DFT results

r²SCAN gives CuInSn (C2/m) an average Bader charge of Cu of -0.32 e, an average Bader charge of In of 0.23 e and an average Bader charge of Sn of 0.10 e.